Computed values

Crystal & Symmetry & System & Functional & Result \\
\hline
ZnSnSbP & I$\bar{4}$2d, no. 122 & random substitutional alloy & HSE06 & gaps to the conduction edge at other points (zone-boundary point k = (0.5, 0.5, 0)) 1.11 eV; gaps to the conduction edge at other points (zone-boundary point k = (0, 0, 1)) 1.32 eV; gaps to the conduction edge at other points (near k = (0, 0, 0.69)) 1.36 eV \\
RuSi0.25Ge0.75 & P213 & random alloy & HSE06 & gaps to the conduction edge at other points (near k = (0.33, 0.1, 0)) 0.64 eV; gaps to the conduction edge at other points (near k = (0.3, 0.22, 0)) 0.64 eV \\